{"compound": "PdSbO4", "space_group": "Cmmm, no. 65", "method": "DFT-r2SCAN", "net magnetization [μB/atom]": 0.00}